Computed values

Calculations on PtCuZn2 (space group Pmmn) with r²SCAN yield a DOS at E_F with SOC of 0.31 per eV per atom and a binding energy per atom relative to free atoms (SOC included) of 3.38 eV/atom.
Calculations on Mg2Ir3Zn3 (space group Amm2, No. 38) with r²SCAN yield a DOS at E_F with SOC of 0.48 per eV per atom and a binding energy per atom relative to free atoms (SOC included) of 3.67 eV/atom.
Calculations on AuSn4As3 (space group R3m) with r²SCAN+rVV10 yield a DOS at E_F with SOC of 0.23 per eV per atom.
With r²SCAN, we obtain for Na3Rh2USe6 (space group C2/m, No. 12) a DOS at E_F with SOC of 0.08 per eV per atom.
With r²SCAN, we obtain for Li2TaO3 (space group Immm, No. 71) a DOS at E_F with SOC of 0.19 per eV per atom and a binding energy per atom relative to free atoms (SOC included) of 5.77 eV/atom.
Calculations on WPt14Cu (space group P4/mmm, No. 123) with r²SCAN yield a DOS at E_F with SOC of 1.01 per eV per atom and a binding energy per atom relative to free atoms (SOC included) of 5.34 eV/atom.
With r²SCAN+rVV10, we obtain for Ta2NbTe6 (space group C2/m) a DOS at E_F with SOC of 0.35 per eV per atom.
Calculations on TiNb5Ir2 (space group P-4m2, No. 115) with r²SCAN yield a DOS at E_F with SOC of 0.53 per eV per atom and a binding energy per atom relative to free atoms (SOC included) of 6.69 eV/atom.